At the r2SCAN meta-GGA level, Cu$_{10}$Ni$_{2}$Ca (space group Fmmm, no. 69) shows a conventional cell volume of 662.0 Å³ and a number of atoms in the cell of 52.